film of Cu2CdGeS4(010) on NaN3(11-20) by r2SCAN+rVV10 -> work of separation 0.30 J m-2, d_min (film–substrate) 2.07 Å, potential step due to the interface dipole 1.11 eV
RuCuF6 [P-1] by r2SCAN -> average phonon frequency of the Cu atoms 200 cm^-1, average phonon frequency of the Ru atoms 271 cm^-1, average phonon frequency of the F atoms 316 cm^-1
Cs2CeI4Br2 [C2/m] by r2SCAN+rVV10 -> size of the Br NMR quadrupolar coupling C_Q 35.5 MHz, highest pure quadrupole resonance frequency of bromine 18.1 MHz
VCaSi4O11 [Pna21] by r2SCAN+U -> density-of-states mass of conduction electrons 26 m0, 300 K effective density of conduction-band states N_C 3.4e+21 cm⁻³, energy separation to the next conduction band of the same spin 0.00 eV, hole DOS mass m_dh 25 m0, valence band effective density of states N_v at 300 K 3.1e+21 cm⁻³, energy separation to the next valence band of the same spin 0.00 eV
SnHf2Pb3O9 [P3m1], gold dopant on a lead site (site 3 of 3), sublattice concentration 1/9 by LDA -> calculated largest energy gap near the Fermi level 2.110 eV, calculated E_LUMO − E_HOMO 0.399 eV
Cu6Zn6Al [Fmm2] by r2SCAN -> ρ 8.03 g/cm³, energy above the convex hull of competing phases 14 meV per atom, E_coh per atom 2.89 eV/atom, DOS at the Fermi level 0.15 per eV per atom
film of Hf5Te4(110) on LiNbO2(0001) by r2SCAN+rVV10 -> d_min (film–substrate) 2.77 Å, potential step due to the interface dipole 1.99 eV
trigonal NbLiO3, nitrogen dopant on an oxygen site by r2SCAN with HSE06 band edges -> ZPL (e⁻ capture at q = 0) 3.01 eV, lattice relaxation energy for electron capture by the 0 charge state 1.06 eV, average vibrational quantum for electron capture by a centre of charge 0 65 meV, lower bound on the HR factor for electron capture at charge 0 16.3, classical barrier height E_b for radiationless electron capture at defect charge 0 0.90 eV, emission maximum assuming radiative electron capture by a center of charge 0 1.95 eV
TaInO3 [Fd-3m] by r2SCANh -> net spin moment 0.00 μB/atom
Sb2S3 [P21/c] by HSE06+D3 -> E_form -0.26 eV/atom [observed: Sb2S3 (amorphous): formation enthalpy = -35.2 kcal/mol (298 K, orange form)]
MgF2(110) with a Co(0001) overlayer by r2SCAN+rVV10 with HSE06 band edges -> electron Schottky barrier 3.05 eV
RbKPbO3 [C2/c] by r2SCAN -> NN Pb–O separation 2.03 Å, NN K–O separation 2.52 Å, NN Rb–O separation 3.03 Å
SrNiCuIn [R3m] by r2SCAN -> interband part of Im ε(ω) at a photon energy of 0.5 eV 25, interband part of Im ε(ω) at a photon energy of 0.75 eV 12, interband part of Im ε(ω) at a photon energy of 1 eV 13, interband part of Im ε(ω) at a photon energy of 1.25 eV 10, interband part of Im ε(ω) at a photon energy of 1.5 eV 8.4, interband part of Im ε(ω) at a photon energy of 2 eV 8.6
ZrSnSiGeO7 [P1] by PBEsol -> lowest zone-center optical phonon frequency (negative if imaginary) 66.04 cm^-1, ε_∞ (isotropic average) 4.409, directionally averaged long-wavelength refractive index 2.100
Al3Cu [R-3m] by r2SCAN -> V/N 14.7 Å^3/atom
Cu2MgLa3 [P4/mmm] by r2SCAN -> g(E_F) 0.89 per eV per atom
TaRu on a Ga2AsSb(110) substrate by r2SCAN with HSE06 band edges (remark: this method failed its lab check) -> electron Schottky barrier 0.11 eV, hole Schottky barrier 0.30 eV
Mn2BaAsP [I4mm] by r2SCAN shifted to the HSE06 gap -> real part of the refractive index at 589 nm with the electric field perpendicular to c 3.64, refractive index n_c at 589 nm 3.98
Al4La5Br4 [I4/mcm] by r2SCAN+rVV10 -> 4p orbital population per Br atom (occupied states) 5.2, centre of gravity of the occupied Br 4p states with respect to the Fermi energy -5.79 eV
Ag2NaF4 [I41/amd] by r2SCAN -> total solar absorptance of an opaque surface 87 %, T_vis of a 10 nm film 96 %, width of the photon-energy range with hyperbolic dispersion 0.66 eV, mean interband ε″ (800–2500 nm) 0.37
BPS4 [I222], (011) slab, top layer S, then S and BP, from the bulk band edges by r2SCAN+rVV10 -> surface EA 3.86 eV
SnTiO4 [Cm], fluorine dopant on an oxygen site, position 2a, x/a = 0.12, y/b = 0, z/c = 0.78 by r2SCAN with HSE06 band edges (remark: further charges may be stable) -> charge-state transition level (+/0) referenced to the VBM 3.12 eV, charge-state transition level (+/0) under the CBM 0.56 eV
vacancy-ordered double perovskite SnRb2Cl6, +2% [001] uniaxial strain by PBEsol -> total (electronic + ionic) dielectric constant 8.1
film of ScNi2(111) on BaGeO3(001) by r2SCAN+rVV10 (remark: this method failed a lab check: work of separation) -> work of separation 1.06 J m-2